a learned potential, harmonic, on a structure that the potential relaxed and DFT didn't predicts that MgFe2O4 in Cmcm has a lowest Γ-point optical phonon frequency from a machine-learned potential (negative if imaginary) of 62 cm-1, a MLIP highest zone-center phonon frequency without the non-analytical correction of 666 cm-1, a phonon ω_min over cell-doubling q (ML potential, < 0 if imaginary) of 44 cm-1, a MLIP minimum phonon frequency ω_min (negative if imaginary, otherwise 0) of 0 cm-1, a highest phonon frequency from a machine-learned interatomic potential of 677 cm-1 and a ⟨ωph⟩ (ML potential) of 361 cm-1.
a learned potential, harmonic, on a structure that the potential relaxed and DFT didn't predicts that TiTa2Te6 in P-31m has a lowest Γ-point optical phonon frequency from a machine-learned potential (negative if imaginary) of 58 cm-1, a MLIP highest zone-center phonon frequency without the non-analytical correction of 270 cm-1, a phonon ω_min over cell-doubling q (ML potential, < 0 if imaginary) of 23 cm-1, a MLIP minimum phonon frequency ω_min (negative if imaginary, otherwise 0) of -15 cm-1 and a highest phonon frequency from a machine-learned interatomic potential of 273 cm-1.